Calculated properties

Crystal & Space group & Method & Magnetic moment [μB per formula unit] \\
\hline
Al2 Ga2 Pt3 & R$\bar{3}$m, #166 & DFT-r2SCAN & 0.00 \\
O4 Ru1 Ta1 & I4$_{1}$md, #109 & DFT (LDA) & 0.56 \\